First-principles data

Calculations on aluminum sulfide (Al$_2$S$_3$) (R$\bar{3}$m, rhombohedral) with r2SCAN+rVV10 yield a unit-cell volume (hexagonal axes) of 276.3 Å³ and a number of formula units Z of 3.

With hybrid DFT (HSE06), we obtain for epsilon-NTi$_2$ (P4$_2$/mnm, tetragonal) a volume of the unit cell of 72.39 Å³ and a number of atoms in the cell of 6.

With DFT (r2SCAN), we obtain for Ag$_2$GePdSi$_2$Y$_3$ (Amm2, orthorhombic) a volume of the conventional unit cell (18 atoms) of 357.1 Å³.

With r2SCAN+rVV10, we obtain for CoNi3Cu4 (Cmm2) a cell volume (Z = 2) of 174.1 Å³.

With PET-OMat-S (machine-learned potential), we obtain for hafnium vanadium lead carbide (HfV$_3$Pb$_2$C$_2$) (P3m1, trigonal) a unit cell volume (Z = 1) of 123.1 Å³.

With DFT (r2SCAN), we obtain for InAl2N3 (P61) a unit-cell volume (36 atoms) of 428.0 Å³ and a volume per atom of 11.89 Å³.

With RPBE, we obtain for PbSb2O6-type CaO$_6$Sb$_2$ (P$\bar{3}$1m, trigonal) a volume of the conventional unit cell of 133.5 Å³ and a number of formula units Z of 1.

With DFT (r2SCAN), we obtain for manganese iron zinc nitride (MnFe$_2$ZnN) (P4/mmm, tetragonal) a volume of the conventional unit cell (Z = 1) of 57.10 Å³.

Calculations on Ni$_4$RuZn$_5$ intermetallic (Pmmm, orthorhombic) with DFT (r2SCAN) yield a volume of the unit cell (Z = 2) of 239.2 Å³.

With r2SCAN+rVV10, we obtain for CuH$_2$P (P4$_2$22, tetragonal) a conventional cell volume (16 atoms) of 204.8 Å³.

Calculations on Li$_2$Cd$_2$Zn intermetallic (R$\bar{3}$m, rhombohedral) with DFT (r2SCAN) yield a unit cell volume (hexagonal axes, Z = 3) of 256.9 Å³.

With PBE+U, we obtain for indium nickel zirconium fluoride (InNiZrF$_7$) (Cmcm, orthorhombic) a cell volume V (40 atoms) of 602.4 Å³.

With DFT (PBEsol), we obtain for AlNO$_8$Sc$_4$Si (P2$_1$/c, monoclinic) a cell volume V of 683.0 Å³, a number of formula units Z of 4 and a volume per atom of 11.38 Å³.

Calculations on CFN (Imm2, orthorhombic) with HSE06+D3 yield a unit-cell volume (6 atoms) of 102.4 Å³.

Calculations on PtRh$_3$CuAl$_3$ intermetallic (P4mm, tetragonal) with DFT (PBE) yield a unit-cell volume of 109.0 Å³ and a number of atoms in the cell of 8.

With SevenNet-l3i5 (machine-learned potential), we obtain for Al$_2$Ge$_2$O$_8$Sr (P$\bar{3}$, trigonal) a conventional cell volume of 196.4 Å³, a number of formula units Z of 1 and a volume per atom of 15.11 Å³.

Calculations on potassium sodium oxide (KNaO) (Cm, monoclinic) with DFT (r2SCAN) yield a cell volume V of 410.2 Å³ and a number of atoms in the cell of 24.

With SevenNet-0 (machine-learned potential), we obtain for zirconium vanadium nitride (Zr$_3$VN$_4$) (Pmm2, orthorhombic) a unit cell volume (Z = 1) of 92.21 Å³ and a volume per atom of 11.53 Å³.

With r2SCAN+rVV10, we obtain for indium selenide (In$_3$Se$_2$) (R$\bar{3}$m, rhombohedral) a unit-cell volume (hexagonal axes) of 429.3 Å³, a number of formula units Z of 3 and a volume per atom of 28.62 Å³.

Calculations on O$_3$PdS (P2$_1$/m, monoclinic) with r2SCAN+rVV10 yield a unit cell volume (10 atoms) of 138.1 Å³ and a volume per atom of 13.81 Å³.

Calculations on CSiTa (P3$_2$12, trigonal) with DFT (PBE) yield a unit cell volume of 109.3 Å³ and a number of atoms in the cell of 9.

With DFT (PBEsol), we obtain for Ge$_3$MnSe$_3$Te (P4/mmm, tetragonal) (remark: not the ground state) a unit cell volume (8 atoms) of 175.3 Å³.

Calculations on YFe3Ni2 (P6/mmm) with DFT (PBEsol) yield a volume of the unit cell of 81.15 Å³, a number of formula units Z of 1 and a volume per atom of 13.53 Å³.

Calculations on AsBe$_2$P$_3$Si$_2$ (Pm, monoclinic) with DFT (r2SCAN) yield a cell volume V of 137.9 Å³ and a number of atoms in the cell of 8.

Calculations on rutile MgF2 (P42/mnm) with WC yield a unit cell volume (Z = 2) of 65.62 Å³.

With hybrid DFT (HSE06), we obtain for AsCdGePSn (P1, triclinic) a volume of the unit cell of 120.4 Å³, a number of atoms in the cell of 5 and a volume per atom of 24.08 Å³.

Calculations on HgZn3STe3 (P3m1) with DFT (PBEsol) yield a volume of the unit cell of 217.6 Å³, a number of atoms in the cell of 8 and a volume per atom of 27.20 Å³.

With DFT (r2SCAN), we obtain for RuIrO4 (Cmmm) a volume of the unit cell (Z = 2) of 126.4 Å³.

With DFT (PBEsol), we obtain for UCuSn (P63/mmc) a cell volume V (Z = 2) of 114.4 Å³.

Calculations on O$_2$Si (P2$_1$3, cubic) with DFT (r2SCAN) yield a unit cell volume (24 atoms) of 357.1 Å³ and a volume per atom of 14.88 Å³.

Calculations on Sr5O2(AsO3)(AsO4) (P21) with hybrid DFT (HSE06) yield a unit-cell volume of 551.0 Å³ and a number of formula units Z of 2.

Calculations on α′-CoFe with SevenNet-0 (machine-learned potential) yield a volume of the conventional unit cell of 23.05 Å³ and a number of formula units Z of 1.